Calculated properties

Formula	Symmetry	System	Method	Result
Ba₈Rh₂Pd	C2/m	-	r2SCAN	main component Vzz of the EFG tensor at Rh 4.32 ×10²¹ V/m²; EFG asymmetry (Rh) 0.39; main component Vzz of the EFG tensor at Pd 2.57 ×10²¹ V/m²; EFG asymmetry (Pd) 0.98; unsigned quadrupole coupling constant (QCC) of Pd 41.0 MHz; highest Pd NQR frequency 10.9 MHz
Ca4BiSbS	Cmcm	-	r2SCAN+rVV10	hull distance 81 meV/atom; atomisation energy per atom 3.91 eV atom⁻¹; ρ_calc 4.00 g cm⁻³; formation energy with SOC -1.430 eV atom⁻¹
ScNi2Pd4	P21/m	-	r2SCAN	K0 170 GPa
CaAlSnH	P3m1	-	r2SCAN	volume 20.7 Å3/atom
YTeBr	Pmmn	-	r2SCAN+rVV10	shear elastic modulus 11 GPa; elastic modulus 29 GPa
tetragonal molybdenum disilicide (001)/CaFe2O4-type strontium yttrium oxide (001)	-	-	r2SCAN+rVV10	shortest film–substrate distance 1.66 Å; interface dipole barrier 1.80 eV
Ag9NTe3	Pm-3m	-	r2SCAN	volume 21.1 Å3/atom
bismuth scandate	Pcca	-	r2SCAN with spin–orbit coupling	valence-band spin splitting 0.00 meV; linear spin-splitting coefficient for holes 0.00 eV Å; spin splitting ΔCB 0.00 meV; spin-splitting strength α in the conduction band 0.00 eV Å
Sr3Ga3Ge2NbO14	P321	-	r2SCAN	valence-band separation Ev1 − Ev2 0.00 eV
Sc₆ZrSe₈	Fm3̄m	-	r2SCAN	volume 21.3 Å3/atom
YNiSn	P6̄2m	-	r2SCAN	absorptive part of the interband relative permittivity at 0.5 eV 12; absorptive part of the interband relative permittivity at 0.75 eV 9.7; absorptive part of the interband relative permittivity at 1 eV 25; absorptive part of the interband relative permittivity at 1.25 eV 43; absorptive part of the interband relative permittivity at 1.5 eV 33; absorptive part of the interband relative permittivity at 2 eV 20
Ag₅Sb₄O₁₂	R3m	-	r2SCAN	K0 133 GPa
Ca₅CoO₆	C2/m	-	r2SCAN+U	RMS atomic displacement (Ca, a axis, 298 K) 0.070 Å; u_rms(Ca) along b at 298 K 0.070 Å; u_rms of Ca along c at 298 K 0.070 Å; RMS atomic displacement (Co, a axis, 298 K) 0.097 Å; u_rms(Co) along b at 298 K 0.089 Å; u_rms of Co along c at 298 K 0.086 Å
SrCd₂P₂	P3̄m1	p-type transport	HSE06 with spin–orbit coupling	largest ratio of power factor to scattering time at 300 K with a thermopower of at least 100 μV/K in magnitude 9.3 ×10¹⁰ W/(m K² s)
BaSrCa₂Zn₂Te₆	Amm2	-	r2SCAN	orientationally averaged electronic relative permittivity εr,∞ 6.403; static refractive index n(0) averaged over directions 2.530
Hf₂Ni₆Al	P3̄m1	-	r2SCAN	free-carrier plasma frequency 3.44 eV; Fermi velocity vF (rms) 3.66 ×10⁵ m/s; bulk resistivity × electron mean free path 17.0 ×10⁻¹⁶ Ω m²; lowest free-carrier plasma energy 3.22 eV; ωp,max 3.85 eV; resistivity–mean free path product along the best axis 14.9 ×10⁻¹⁶ Ω m²